{"compound": "silver(I) tetrafluoroborate", "space_group": "Cmcm", "method": "r2SCAN+D3(BJ)-ATM", "volume of the conventional unit cell (24 atoms) [Å³]": 315.8}
{"compound": "Y₃In₂Ag", "space_group": "P-3m1", "method": "PET-OMAD-S (machine-learned potential)", "volume of the conventional unit cell [Å³]": 148.7, "number of atoms in the cell": 6, "volume per atom [Å³]": 24.79}
{"compound": "HgMg₃S₂Se₂", "space_group": "Pmm2", "method": "PET-OMat-S (machine-learned potential)", "unit cell volume (8 atoms) [Å³]": 207.0, "volume per atom [Å³]": 25.87}
{"compound": "AgInPb₅", "space_group": "P4/mmm", "method": "PET-MAD-S 1.6 (machine-learned potential)", "conventional cell volume [Å³]": 212.3, "number of atoms in the cell": 7}
{"compound": "PdAg₃", "space_group": "I4/mmm", "method": "PBEsol", "unit cell volume [Å³]": 128.4, "number of formula units Z": 2}
{"compound": "Sc₄RhCu₂Al", "space_group": "R-3m", "method": "r2SCAN", "unit cell volume (hexagonal axes) [Å³]": 422.6, "number of formula units Z": 3}
{"compound": "NaLiZnO2", "space_group": "C2/m", "method": "r2SCAN", "unit cell volume (20 atoms) [Å³]": 229.6, "volume per atom [Å³]": 11.48}
{"compound": "Ca₄Mg₃Cd", "space_group": "Im-3m", "method": "r2SCAN", "unit cell volume [Å³]": 484.9, "number of formula units Z": 2}
{"compound": "BeAlCrSe₄", "space_group": "Imma", "method": "r2SCAN", "volume of the conventional unit cell (28 atoms) [Å³]": 542.4}
{"compound": "ordered Hf₀.₅Zr₀.₅Se₂", "space_group": "I-4m2", "method": "PBE", "conventional cell volume [Å³]": 325.1, "number of atoms in the cell": 12}
{"compound": "TaVMn₂", "space_group": "Cmmm", "method": "r2SCAN", "cell volume [Å³]": 103.4, "number of atoms in the cell": 8}
{"compound": "Ti₂CuAl", "space_group": "P4/mmm", "method": "PBE", "unit cell volume [Å³]": 60.91, "number of atoms in the cell": 4}
{"compound": "MgLi₂SnTe₄", "space_group": "I-4", "method": "r2SCAN", "unit cell volume [Å³]": 529.6, "number of formula units Z": 2}
{"compound": "Mn₃PdNi₄", "space_group": "Cmmm", "method": "PBE", "cell volume [Å³]": 200.1, "number of formula units Z": 2, "volume per atom [Å³]": 12.50}
{"compound": "L12-ordered CoPt₃", "method": "optB86b-vdW", "cell volume V (4 atoms) [Å³]": 57.48}
{"compound": "CsCl-type ScPd", "method": "r2SCAN", "cell volume V [Å³]": 35.76, "number of formula units Z": 1}
{"compound": "strontium dicarbide-II", "method": "PBEsol", "volume of the unit cell [Å³]": 223.9, "number of formula units Z": 4, "volume per atom [Å³]": 18.66}
{"compound": "Sc₂AgGa", "space_group": "Fm-3m", "method": "PBEsol", "conventional cell volume (16 atoms) [Å³]": 302.5, "volume per atom [Å³]": 18.91}
{"compound": "Cd₈SSe₂Te₅", "space_group": "Pmm2", "method": "Stillinger-Weber (force field)", "conventional cell volume [Å³]": 497.6, "number of formula units Z": 1}
{"compound": "HgZnTe2", "space_group": "R-3m", "method": "CHGNet 0.3.0 (machine-learned potential)", "volume of the conventional unit cell (hexagonal axes) [Å³]": 322.1, "number of formula units Z": 3}
{"compound": "V", "space_group": "Fddd", "method": "r2SCAN", "unit cell volume (8 atoms) [Å³]": 107.4}
{"compound": "Re2C", "space_group": "P63/mmc", "method": "r2SCANh", "cell volume [Å³]": 68.52, "number of formula units Z": 2}
{"compound": "HfTi₂O₆", "space_group": "C2/m", "method": "PBEsol", "volume of the unit cell (Z = 2) [Å³]": 203.5}
{"compound": "ordered Ta₀.₅Nb₀.₅N", "space_group": "P3m1", "method": "LDA", "cell volume (4 atoms) [Å³]": 50.51}
{"compound": "potassium tetratitanate", "space_group": "C2/m", "method": "r2SCAN", "unit cell volume [Å³]": 797.4, "number of atoms in the cell": 60, "volume per atom [Å³]": 13.29}
{"compound": "scheelite zirconium germanate", "method": "PET-OMAD-S (machine-learned potential)", "cell volume [Å³]": 249.3, "number of atoms in the cell": 24, "volume per atom [Å³]": 10.39}
{"compound": "Gd₃RuO₇", "space_group": "Cmc2₁", "method": "r2SCAN", "unit-cell volume (Z = 4) [Å³]": 579.9}
{"compound": "Cu₄TiTeS₃", "space_group": "Cm", "method": "PET-OMAD-S (machine-learned potential)", "unit cell volume [Å³]": 325.0, "number of formula units Z": 2, "volume per atom [Å³]": 18.05}
{"compound": "CsRbCrO₃", "space_group": "Cmce", "method": "PBE+U", "unit cell volume (48 atoms) [Å³]": 1032}
{"compound": "Cs₂TaBr₆", "space_group": "Fm-3m", "method": "PBEsol", "volume of the conventional unit cell (Z = 4) [Å³]": 1203}
{"compound": "C10H10Br2Cl4CoN2", "space_group": "P-1", "method": "r2SCAN+rVV10", "unit cell volume (Z = 2) [Å³]": 805.6}
{"compound": "Cs₃RbTeSSe₄", "space_group": "Cm", "method": "r2SCAN", "cell volume V [Å³]": 774.2, "number of formula units Z": 2}